First-principles data

PBEsol predicts that BiSAt (space group #11) has a minimum optical phonon frequency ω_min at the Γ point (imaginary modes negative) of 33.20 cm-1, a mean electronic dielectric constant ε∞ of 9.423 and an isotropically averaged refractive index n(λ → ∞) of 3.070. r2SCAN predicts that WTa2O8 (space group #8) has a minimum optical phonon frequency ω_min at the Γ point (imaginary modes negative) of -185.3 cm-1. HISS+SOC predicts that AuBa2 (space group #164) has a minimum optical phonon frequency ω_min at the Γ point (imaginary modes negative) of 57.31 cm-1. PBEsol gives Ba2Mg2Bi2O (space group P63/mmc) a minimum optical phonon frequency ω_min at the Γ point (imaginary modes negative) of 34.09 cm-1, a κl,avg (300 K) of 2.242 W/(m·K), a κL perpendicular to c at 300 K of 2.323 W/(m·K), a c-axis κ_lat at 300 K of 2.080 W/(m·K) and a direction-averaged lattice contribution to the thermal conductivity at 300 K with every element isotopically pure of 2.247 W/(m·K). PBEsol predicts that cristobalite-type PNO (space group #24) (+2% (010) biaxial strain, out-of-plane dimension fixed) has a minimum optical phonon frequency ω_min at the Γ point (imaginary modes negative) of 196.6 cm-1. r2SCAN predicts that Ir7Fe (space group #225) (remark: not the ground state) has a minimum optical phonon frequency ω_min at the Γ point (imaginary modes negative) of 90.45 cm-1. SevenNet-l3i5 (machine-learned potential) gives Al2B2AsP3 (space group #6) a minimum optical phonon frequency ω_min at the Γ point (imaginary modes negative) of 116.1 cm-1. SevenNet-0 (machine-learned potential) gives Ag2Pd (space group #164) a minimum optical phonon frequency ω_min at the Γ point (imaginary modes negative) of 53.15 cm-1. PBEsol predicts that Ca3Cd2Cu2As4 (space group P-3m1) has a minimum optical phonon frequency ω_min at the Γ point (imaginary modes negative) of 48.83 cm-1. r2SCAN gives spinel CdIn2O4 (space group Fd-3m) (-2% biaxial strain in the (110) plane) a minimum optical phonon frequency ω_min at the Γ point (imaginary modes negative) of 79.42 cm-1, a mean electronic dielectric constant ε∞ of 4.336 and an isotropically averaged refractive index n(λ → ∞) of 2.082. MACE-MPA-0 (machine-learned potential) predicts that Zr3ScC (space group #221) (fixed ScZr3O cell) has a minimum optical phonon frequency ω_min at the Γ point (imaginary modes negative) of 127.3 cm-1. HSE06+D3 gives GaCl2Br (space group #12) (under 6 GPa) a minimum optical phonon frequency ω_min at the Γ point (imaginary modes negative) of -36.92 cm-1. r2SCAN gives RbFr2H3 (space group #139) (-1% biaxial strain parallel to (100)) a minimum optical phonon frequency ω_min at the Γ point (imaginary modes negative) of 22.82 cm-1, a mean electronic dielectric constant ε∞ of 3.054 and an isotropically averaged refractive index n(λ → ∞) of 1.748. LDA predicts that CoLaH6 (space group #166) (-1.5% biaxial strain parallel to (0001)) has a minimum optical phonon frequency ω_min at the Γ point (imaginary modes negative) of 114.4 cm-1, a mean electronic dielectric constant ε∞ of 8.812, an isotropically averaged refractive index n(λ → ∞) of 2.968 and a refractive index difference ne − no of 0.034. PBEsol gives BiPb2Sr (space group #123) (+0.8% biaxial strain parallel to (110)) a minimum optical phonon frequency ω_min at the Γ point (imaginary modes negative) of 34.21 cm-1. MACE-MPA-0 (machine-learned potential) predicts that NiPt2IrMo4 (space group #38) has a minimum optical phonon frequency ω_min at the Γ point (imaginary modes negative) of 67.33 cm-1.